According to r2SCAN+rVV10, At₄Cs₅H (space group I4, tetragonal) has a mean Cs Bader volume of 43.4 Å³, a mean H Bader volume of 27.0 Å³ and a mean At Bader volume of 69.2 Å³.
At the DFT-r2SCAN level, half-Heusler BiNiZr shows a mean Zr Bader volume of 16.1 Å³, a mean Ni Bader volume of 16.1 Å³ and a mean Bi Bader volume of 28.6 Å³.
At the r2SCAN+rVV10 level, potassium barium iodide (KBaI₃) (space group Cmcm, orthorhombic) shows a mean K Bader volume of 23.8 Å³, a mean Ba Bader volume of 29.3 Å³ and a mean I Bader volume of 59.5 Å³.
According to r2SCAN+rVV10, C₁₆H₃₄Cu₂N₈O₂PtS₄ (space group P-1, triclinic) has a mean S Bader volume of 26.4 Å³.
According to DFT-r2SCAN, iron nickel indium nitride (FeNi₂InN) (space group P4/mmm, tetragonal) has a mean Fe Bader volume of 10.7 Å³, a mean Ni Bader volume of 11.1 Å³, a mean In Bader volume of 16.3 Å³ and a mean N Bader volume of 8.4 Å³.
According to DFT-r2SCAN, Pd₅Se₈Te (space group Cm, monoclinic) has a mean Pd Bader volume of 16.0 Å³, a mean Te Bader volume of 36.1 Å³ and a mean Se Bader volume of 23.9 Å³.
At the DFT-r2SCAN level, intermetallic Nb₃Mo (space group P4/mmm, tetragonal) shows a mean Nb Bader volume of 16.6 Å³ and a mean Mo Bader volume of 19.3 Å³.
At the r2SCAN+rVV10 level, Rb3LiU2Se6 (space group C2/m) shows a mean Rb Bader volume of 28.3 Å³, a mean Li Bader volume of 4.5 Å³, a mean U Bader volume of 21.0 Å³ and a mean Se Bader volume of 38.7 Å³.